crystal, symmetry, theory, density [g/cm³]
V12PdGe3, "Pmmm, #47", r2SCAN meta-GGA, 7.25